Task: estimate the r²SCAN+rVV10 result for monoclinic Ba3Si2As4(0 1 0) surface in C2/c (outermost layer Ba, subsurface Ba and 2 As, from the bulk band edges).
Answer: valence band maximum below the vacuum level 3.36 eV

Q: What does DFT (r2SCAN) give for trigonal PbRuTeO6 in P312?
A: The atomic volume is 14.3 Å3/atom.

Q: What does DFT (r2SCAN) give for tetragonal Y4Ni4Bi3Sb5 in P-4m2?
A: The CIE L* is 75, the a* value is -3, the color parameter b* is -4 and the C* value in CIELAB color space is 5.

Q: What does r²SCAN with HSE06 band edges give for v_{La} in monoclinic LaAg3P2S8 in C2/c (under the most favorable growth conditions for the defect)?
A: The formation energy E_f of the defect with charge +1 for a Fermi level at the top of the valence band is 0.73 eV, the formation energy E_f of the defect with charge -1 for a Fermi level at the top of the valence band is 2.13 eV, the formation energy E_f of the defect with charge -2 for a Fermi level at the top of the valence band is 3.56 eV and the formation energy E_f of the defect with charge -3 for a Fermi level at the top of the valence band is 5.14 eV.

Task: estimate the r²SCAN+rVV10 result for amorphous Te42S39Ge19 (remark: a learned potential made the glass; the alloy has partly unmixed; this method failed its lab check; its conductivities tend to be low).
Answer: k_AF (T = 100 K) 0.129 W/m-K, k_AF (T = 150 K) 0.138 W/m-K, k_AF (T = 200 K) 0.142 W/m-K, k_AF (T = 250 K) 0.145 W/m-K, k_AF (T = 400 K) 0.148 W/m-K and k_AF (T = 500 K) 0.149 W/m-K

Task: estimate the r²SCAN+rVV10 result for amorphous Al34Ge31Si30Sr5 oxide (remark: a learned potential made the glass).
Answer: mass density 3.237 g/cm3, E-modulus 75.421 GPa, average coordination number of the cations 4.362, average distance between bonded atoms 1.813 Å and formation energy -2.636 eV/atom

Q: What does DFT-PBEsol give for hexagonal CsKLa2O4 in P-6m2?
A: The directionally averaged hole effective mass (harmonic mean) is 1.673 m_e, the Hill shear modulus is 31.80 GPa, the VRH-averaged elastic modulus E is 83.05 GPa, the elastic stiffness coefficient c11 is 157.7 GPa and the elastic stiffness coefficient c12 is 59.71 GPa.

Task: estimate the SevenNet-0 (machine-learned potential) result for monoclinic SnCO2Cl in C2/m.
Answer: lowest Γ-point phonon frequency excluding acoustic modes (imaginary reported as negative) 32.98 cm-1

Q: What does hybrid DFT (HSE06) give for tetragonal ZnIn2SnN4 in I-42m?
A: The calculated bandgap energy is 0.80 eV.

Task: estimate the DFT (r2SCAN) result for tetragonal Co5Zn2SiB2 in P4/mbm.
Answer: hyperbolic bandwidth 0.00 eV and mean imaginary dielectric constant ε₂ due to interband transitions at wavelengths of 800 to 2500 nm 35

Q: What does r²SCAN+rVV10 give for orthorhombic In2Bi in Fmmm?
A: The N_5s(E_F) of In in states/(eV·In atom) is 0.11, the N_5p(E_F) of In in states/(eV·In atom) is 0.26, the N_6s(E_F) of Bi in states/(eV·Bi atom) is 0.040 and the N_6p(E_F) of Bi in states/(eV·Bi atom) is 0.45.

Task: estimate the r²SCAN+rVV10 result for SnGeTeSe in P21/m.
Answer: net magnetization 0.00 Bohr magnetons per atom

Q: What does r²SCAN+rVV10 give for rhombohedral CrSe2 in R3m (T = 300 K)?
A: The 3rd-order/2nd-order force ratio in percent for thermal displacements with classical statistics is 17, the percent of heat-carrying phonon scattering due to four-phonon processes is 3 and the percentage of κ_lat carried by phonon coherences is 0.00.

Task: estimate the r²SCAN+U+rVV10 result for monoclinic Rb2NaCrI6 in C2/m.
Answer: effective mass of electrons along the crystallographic b axis 2.8 m_e and electron effective mass m* parallel to the reciprocal axis a* 37 m_e

Q: What does r²SCAN+rVV10 give for the (100) surface of Tl2CO3 in C2/m (ending in Tl over Tl and CO3)?
A: The cleavage energy is 24.4 meV/Å² and the mean of the two principal surface stresses (tension positive) is 0.2 N/m.

Q: What does r²SCAN with HSE06 band edges give for v_{Si} in monoclinic ZnSiAsP in Cc (remark: further charges may be stable)?
A: The number of unpaired electrons (q = +2) is 0.00, the number of unpaired electrons (q = +1) is 1, the number of unpaired electrons (q = 0) is 0.00, the number of unpaired electrons (q = -3) is 1 and the number of unpaired electrons (q = -4) is 0.00.

Task: estimate the DFT (r2SCAN) result for orthorhombic CrMnFe2 in Immm.
Answer: magnetic moment at the Cr site -2.48 μ_B, magnetic moment at the Mn site 3.20 μ_B and magnetic moment at the Fe site 2.77 μ_B

Task: estimate the r²SCAN+rVV10 result for Ca4PbBiF in Cmcm.
Answer: average Bader charge of Ca 1.38 e, average Bader charge of Pb -2.49 e, average Bader charge of Bi -2.11 e and average Bader charge of F -0.93 e

Q: What does r²SCAN with spin–orbit coupling give for holes in AlVO4 in I-4?
A: The thermopower at 900 K for a doping level of 1e+18 cm⁻³ is 863 μV K⁻¹, the thermopower at 900 K for a doping level of 1e+19 cm⁻³ is 664 μV K⁻¹, the thermopower at 900 K for a doping level of 1e+20 cm⁻³ is 466 μV K⁻¹ and the thermopower at 900 K for a doping level of 1e+21 cm⁻³ is 267 μV K⁻¹.

Q: What does r²SCAN with spin–orbit coupling give for mobile electrons in monoclinic Cs2S2O8 in P2_1/c (remark: The electrons are so heavy that they may hop rather than move in bands, which the calculation assumes)?
A: The thermopower at 300 K for a doping level of 1e+18 cm⁻³ is -774 μV K⁻¹, the thermopower at 300 K for a doping level of 1e+19 cm⁻³ is -575 μV K⁻¹, the thermopower at 300 K for a doping level of 1e+20 cm⁻³ is -376 μV K⁻¹ and the thermopower at 300 K for a doping level of 1e+21 cm⁻³ is -170 μV K⁻¹.

Q: What does DFT (r2SCAN) give for tetragonal BeZn2P2 in P4_2/nmc?
A: The atomic volume is 16.5 Å3/atom.

Task: estimate the DFT-PBEsol result for tetragonal Cs2AgBiCl6(1 0 0) surface in I4/m (3.8-Å-thick slab).
Answer: surface energy γ 0.27 J m⁻²

Task: estimate the DFT (r2SCAN) result for orthorhombic ordered AlP0.75Sb0.25 in Amm2 (uniaxial strain ε = -2.4% along [100]).
Answer: atomic volume 22.2 Å3/atom

Task: estimate the r²SCAN with the coupling to phonons result for orthorhombic TmZr2Pb in Cmcm.
Answer: electronic heat capacity coefficient γ_el (r2SCAN functional) 3.60 mJ/(mol K²)